Calculated properties

Q: What does r²SCAN+D4 give for Nb2Zr in P-3m1?
A: The crystal density is 7.89 g/cm^3, the decomposition energy ΔEd (compound minus competing phases) is 73 meV atom⁻¹ and the total DOS at the Fermi energy is 1.22 per eV per atom.

Q: What does r2SCAN give for La2AuZn4Si3 in P-4m2?
A: The free-carrier plasma frequency is 3.27 eV, the rms electron group velocity at EF is 5.94 ×10⁵ m/s, the electrical resistivity times electron MFP is 30.9 ×10⁻¹⁶ Ω m², the plasma frequency along the direction where it is lowest is 1.29 eV, the maximum plasma frequency is 3.90 eV and the ρ0λ along the best axis is 22.5 ×10⁻¹⁶ Ω m².

Q: What does HSE06 give for BIn3N4 in P-43m?
A: The calculated energy gap is 0.7 eV.

Task: estimate the r2SCAN result for GeMgRb2Te4 in I-42m.
Answer: crystal density 4.501 g/cm^3, average nearest-neighbor distance ⟨dNN⟩ 2.895 Å, unit cell dimension a 8.908 Å, unit-cell parameter c 7.238 Å and mean distance d_avg of the 10 nearest atoms from the Rb site 3.765 Å

Task: estimate the r2SCAN result for IrRhZr in P6_3/mmc.
Answer: nearest-neighbour bond length d(Zr–Rh) 2.59 Å and nearest-neighbour Ir–Ir distance 2.76 Å

Task: estimate the r²SCAN+rVV10 result for hexagonal Ru(10-11) with a cubic TbHg(100) overlayer, coincidence cell 2.
Answer: work of separation 4.19 J/m², shortest film–substrate distance 2.62 Å and ΔΦ (TbHg relative to Ru) -1.71 eV

Q: What does HSE06 give for K2NbO6Sn in Fm-3m (remark: doubtful: it includes the strain energy of another functional's geometry)?
A: The heat of formation is -1.9 eV/atom.

Q: What does r²SCAN+rVV10 give for Bi2La4N in I4/mmm?
A: The C_abs/V of a small sphere in water (400–700 nm) is 13 μm²/μm³ and the C_abs/V of a small sphere in water (700–1350 nm) is 11 μm²/μm³.

Q: What does r2SCAN give for B2Fe5Hf2V in P4/mbm?
A: The electronic DOS at the Fermi energy is 0.36 per eV per atom.

Task: estimate the GW (G₀W₀@r²SCAN) result for Pb2S2SeZn in Cmc2_1 (-1.5% equibiaxial strain in (001)).
Answer: calculated energy gap 1.5 eV

Q: What does r2SCAN give for Gd2HfO5 in Cmcm?
A: The distance to the convex hull is 55 meV atom⁻¹, the crystal binding energy relative to isolated atoms is 7.30 eV/atom, the crystal density is 7.42 g/cm^3 and the formation energy per atom including spin-orbit coupling is -3.725 eV/atom.

Task: estimate the r²SCAN+rVV10 with HSE06 band edges result for ZrSe3 on WSi2N4 (remark: this method failed a lab check: barrier for holes).
Answer: band offset VBM(WSi2N4) − VBM(ZrSe3) 0.093 eV